We ran HSE on MgZn5S4Se2 (P3m1) ((0001) in-plane biaxial strain of -1%) and found that its theoretical E_gap is 2.8 eV.
When H in an interstitial position (H_i) in a-O-Si (33.3 at.% Si, balance O) is calculated with HSE (remark: this method missed its lab check; a learned potential made the glass; HSE06 spreads holes too much in silica; only 5 of 12 sites gave a value), the std. dev. over sites, vertical level vs. VBM, 0 → -1 is 0.09 eV.